Compound & Symmetry & Theory & Result \\
\hline
monoclinic Al$_{3}$GaN$_{3}$As & Pm & PBEsol & unit cell volume 105.7 Å³; number of formula units Z 1; volume per atom 13.21 Å³ \\
cubic CoVSi & F$\bar{4}$3m & PET-OMat-S (machine-learned potential) & unit cell volume 159.3 Å³; number of formula units Z 4 \\
rhombohedral SnCo$_{3}$MnTiSb & R3m & r2SCAN & unit cell volume (hexagonal axes, Z = 3) 311.8 Å³; volume per atom 14.85 Å³ \\
hexagonal AgBGe & P6$_{3}$/mmc & PBEsol & unit cell volume 88.39 Å³; number of atoms in the cell 6 \\
tetragonal BaC2 & I4/mmm & r2SCAN & unit cell volume 138.8 Å³; number of formula units Z 2 \\
monoclinic TaPbSrTlO$_{6}$ & P2$_{1}$ & r2SCAN & unit cell volume 285.0 Å³; number of formula units Z 2; volume per atom 14.25 Å³ \\
rhombohedral Tc$_{2}$Mo$_{2}$VTi$_{2}$ & R$\bar{3}$m & r2SCAN & unit cell volume (hexagonal axes) 311.0 Å³; number of atoms in the cell 21 \\
MgCN2 & I-42d & r2SCAN & unit cell volume 441.3 Å³; number of formula units Z 8 \\
rhombohedral sodium tin trifluoride (NaSnF$_{3}$) & R3c & PBEsol & unit cell volume (hexagonal axes, 30 atoms) 503.7 Å³; volume per atom 16.79 Å³ \\
rhombohedral NaH$_{3}$N$_{3}$C$_{3}$O$_{3}$Cl & R3m & r2SCAN+D4 & unit cell volume (hexagonal axes, 42 atoms) 551.3 Å³ \\
Cu2TiO3(SeO3) & Pbcm & r2SCAN+rVV10 & unit cell volume (Z = 4) 478.8 Å³ \\
rhombohedral Fe$_{12}$LuB$_{6}$ & R$\bar{3}$m & r2SCAN & unit cell volume (hexagonal axes) 588.8 Å³; number of atoms in the cell 57 \\